First-principles data

* ordered ScTe0.5S0.5 (space group P63/mmc): hybrid DFT (HSE06) volume of the unit cell (8 atoms) 165.8 Å³